Simulation summary

AgO2Pt (#10), O-site vacancy, site 2m at 0.27 0 0.37, in equilibrium with the phases into which the crystal would decompose; r2SCAN with HSE06 band edges; formation energy at the VBM for charge state 0 1.27 eV; formation energy at the VBM for charge state -1 2.29 eV; formation energy at the VBM for charge state -2 3.85 eV
O5Sc6 (#12); DFT (r2SCAN); r2SCAN superconducting gap anisotropy on the Fermi surface 29 %; r2SCAN superconducting coherence length in the clean limit 27 nm; intrinsic London penetration depth 83 nm; r2SCAN-calculated λ × mean-squared phonon energy 740 meV²; α²F-weighted log-average phonon energy from r2SCAN 26.5 meV
Ba2MgPd6 (#225); DFT (r2SCAN); calculated energy gap 0.00 eV
WO3 (P-421m), -2.25% biaxial strain in the (100) plane, other dimensions held; DFT (r2SCAN); minimum optical phonon frequency ω_min at the Γ point (imaginary modes negative) -249.6 1/cm